{"compound": "LiRh2Sb", "space_group": "#194", "method": "DFT (r2SCAN)", "remark": "the magnetic order is undecided", "magnetic moment per formula unit [μB]": 0.69}
{"compound": "SnB2MoO6", "space_group": "#148", "method": "hybrid DFT (HSE06)", "remark": "another spin order may be lower", "total spin moment per formula unit [μB]": 2.0}
{"compound": "TaNbRu5Co", "space_group": "#25", "method": "AM05", "magnetic moment [μB per formula unit]": 0.00}
{"compound": "CsTlLuF5", "space_group": "P-1", "method": "DFT (PBE)", "net magnetic moment [μB/formula unit]": 0.00}
{"compound": "cubic Laves phase HfFe2", "method": "DFT (PBE)", "net magnetic moment [μB per formula unit]": 3.20}
{"compound": "Mn2Ir3Ni3", "space_group": "#99", "method": "DFT (LDA)", "remark": "another spin order may be lower", "magnetic moment per formula unit [μB]": 5.82}
{"compound": "zincblende chromium monophosphide", "method": "DFT (PBE)", "remark": "another spin order may be lower", "net magnetic moment [μB/formula unit]": 2.34}
{"compound": "Sr3FeO", "space_group": "#221", "method": "DFT (r2SCAN)", "remark": "another spin order may be lower", "total spin moment [μB per formula unit]": 2.49}
{"compound": "LaCo2As3", "space_group": "#57", "method": "r2SCAN+rVV10", "remark": "the magnetic order is undecided", "magnetic moment [μB/formula unit]": 0.86}
{"compound": "Tl2S (thallous sulfide)", "space_group": "#164", "method": "r2SCAN+rVV10", "net magnetic moment [μB per formula unit]": 0.00}
{"compound": "reidite (ZrSiO4)", "space_group": "I41/a", "method": "DFT (r2SCAN)", "magnetic moment per formula unit [μB]": 0.00}
{"compound": "Mg2WSe4", "space_group": "#115", "method": "r2SCAN+rVV10", "total magnetic moment per formula unit [μB]": 0.00}